First-principles data

Li2LaPuO2Se2 [P4mm]; r2SCAN; electron effective mass: 6.50 electron masses
Ga<sub>2</sub>Al<sub>3</sub>As<sub>3</sub>Sb<sub>2</sub> [#44]; LDA; electron effective mass: 0.06 electron masses
Sr<sub>3</sub>W<sub>5</sub>N<sub>12</sub> [#230]; r2SCAN; electron effective mass: 0.60 electron masses
beta-magnesium pyrovanadate; r2SCAN; electron effective mass: 12.00 electron masses
Sr3N2 [C2/m], +3% uniaxial strain along [100]; r2SCAN; electron effective mass: 0.26 electron masses
InGa<sub>4</sub>Al<sub>2</sub>As<sub>7</sub> [#160]; PBEsol (remark: doubtful: the gap is so narrow that the bands may be inverted); electron effective mass: 0.03 electron masses
K<sub>3</sub>MoH<sub>8</sub> [#121]; r2SCAN; electron effective mass: 4.40 electron masses
monoclinic MgGaScSe2Te2 [C2, No. 5]; r2SCAN+rVV10; electron effective mass: 0.54 electron masses
C<sub>17</sub>H<sub>13</sub>F<sub>3</sub>O<sub>2</sub>S [#2]; r2SCAN+rVV10; electron effective mass: 3.20 electron masses
Pb<sub>4</sub>Sn<sub>4</sub>S<sub>4</sub>Te<sub>3</sub>Se [#8]; LDA; electron effective mass: 0.14 electron masses
Ca<sub>2</sub>PN<sub>3</sub> [#64]; r2SCAN; electron effective mass: 0.62 electron masses
K<sub>4</sub>Sr<sub>2</sub>TiP<sub>4</sub> [#9]; r2SCAN+rVV10; electron effective mass: 5.40 electron masses
Mg<sub>3</sub>ZnSe<sub>4</sub> [#166]; PBEsol; electron effective mass: 0.26 electron masses
K4GaCl5 [I4/m]; r2SCAN+rVV10; electron effective mass: 0.68 electron masses
Cs<sub>2</sub>NaNiF<sub>6</sub> [#12]; r2SCAN+U; electron effective mass: 13.00 electron masses
SnZr<sub>3</sub>SSe<sub>7</sub> [#156]; TM; electron effective mass: 0.47 electron masses
C<sub>6</sub>H<sub>4</sub>F<sub>8</sub>N<sub>2</sub>O<sub>6</sub> [#2]; HISS (remark: doubtful); electron effective mass: 7.51 electron masses
C<sub>2</sub>H<sub>24</sub>Co<sub>2</sub>N<sub>22</sub>O<sub>8</sub> [#2]; r2SCAN+rVV10; electron effective mass: 38.00 electron masses
V<sub>2</sub>O<sub>3</sub>F<sub>2</sub> [#2]; r2SCAN+U; electron effective mass: 3.20 electron masses
Li<sub>2</sub>Lu<sub>2</sub>Pd<sub>2</sub>SiGe [#160]; LDA; electron effective mass: 0.36 electron masses
Sr<sub>2</sub>Lu<sub>2</sub>O<sub>5</sub> [#123]; HISS+SOC; electron effective mass: 0.39 electron masses
C<sub>6</sub>H<sub>12</sub>PN<sub>3</sub> [#160]; r2SCAN+rVV10; electron effective mass: 0.86 electron masses
C12H2F8N2S4 [P21/c]; r2SCAN+rVV10; electron effective mass: 9.40 electron masses
MnCl2·2H2O [C2/m]; r2SCAN+U+rVV10; electron effective mass: 0.44 electron masses
CsNa2AsSe4 [I-42m]; HSE06; electron effective mass: 0.76 electron masses
KLiPbF<sub>4</sub> [#11]; r2SCAN; electron effective mass: 1.10 electron masses
SrMgCdBr6 [P-31c]; r2SCAN+rVV10; electron effective mass: 0.41 electron masses
Li<sub>3</sub>Zn<sub>2</sub>SbO<sub>6</sub> [#12]; r2SCAN; electron effective mass: 0.44 electron masses
NdP5 [P21/m]; r2SCAN; electron effective mass: 0.50 electron masses
Ir(SH)S [#160]; r2SCAN+rVV10; electron effective mass: 0.50 electron masses